{"compound": "cubic In4PAs3", "space_group": "P-43m", "method": "GFN1-xTB (tight binding)", "cell volume [Å³]": 221.4, "number of formula units Z": 1}
{"compound": "trigonal ordered W0.5Mo0.5S0.5SeTe0.5", "space_group": "P3m1", "method": "SCAN+rVV10", "unit cell volume (12 atoms) [Å³]": 252.1, "volume per atom [Å³]": 21.01}
{"compound": "Ca2SeO", "space_group": "P4/mmm", "method": "DFT (PBEsol)", "volume of the conventional unit cell (Z = 1) [Å³]": 80.99}
{"compound": "tetragonal Mn2Sb", "method": "DFT (r2SCAN)", "conventional cell volume (6 atoms) [Å³]": 113.0}
{"compound": "Zn8AlGa", "space_group": "C2/m", "method": "r2SCAN+D4", "unit cell volume [Å³]": 292.2, "number of formula units Z": 2}
{"compound": "tetragonal Sr3Ta2O7", "space_group": "I4/mmm", "method": "DFT (r2SCAN)", "volume of the conventional unit cell (24 atoms) [Å³]": 334.6}
{"compound": "tetragonal Ba2CoH5", "space_group": "I4mm", "method": "DFT (r2SCAN)", "unit cell volume [Å³]": 244.2, "number of formula units Z": 2, "volume per atom [Å³]": 15.26}
{"compound": "monoclinic LaY5Bi6", "space_group": "C2/m", "method": "PET-OMAD-S (machine-learned potential)", "unit-cell volume [Å³]": 750.3, "number of atoms in the cell": 24}